Computed values

At the r2SCAN level, trigonal KCrTeO6 (P312, No. 149) shows a unit cell volume of 133.4 Å³, a number of formula units Z of 1 and a volume per atom of 14.82 Å³. According to r2SCAN+rVV10, trigonal Zr2Se3S (P-3m1, No. 164) has a unit cell volume of 300.0 Å³ and a number of formula units Z of 2. At the PET-OMAD-S (machine-learned potential) level, Cd4MgZnSe2Te4 (P3m1) shows a unit cell volume of 369.3 Å³ and a number of atoms in the cell of 12. According to r2SCAN+rVV10, tetragonal KPO2F2 (I41, No. 80) has a unit cell volume (Z = 4) of 354.2 Å³. At the r2SCAN level, tetragonal KNaO (I4122, No. 98) shows a conventional cell volume of 441.1 Å³, a number of atoms in the cell of 24 and a volume per atom of 18.38 Å³. According to r2SCAN+rVV10, monoclinic Ca3MgPSbI2 (Pm, No. 6) has a unit cell volume of 247.8 Å³ and a number of atoms in the cell of 8. According to r2SCANh, wurtzite-stannite Cu2CdSiS4 has a cell volume (Z = 2) of 306.4 Å³ and a volume per atom of 19.15 Å³. At the r2SCAN+D3 level, rocksalt BaS (Fm-3m, No. 225) shows a cell volume (Z = 4) of 261.3 Å³ and a volume per atom of 32.66 Å³.